DFT results

* AgAlTe2 (P-421m): PET-OMat-S (machine-learned potential) unit cell volume (8 atoms) 209.9 Å³
* MoK2F5 (P212121): r2SCAN+U conventional cell volume 532.8 Å³, number of atoms in the cell 32, volume per atom 16.65 Å³
* Al5MoTi2 (Pmm2): r²SCAN cell volume (8 atoms) 124.0 Å³
* Ni6CuB2 (Immm): r²SCAN unit-cell volume 338.8 Å³, number of formula units Z 4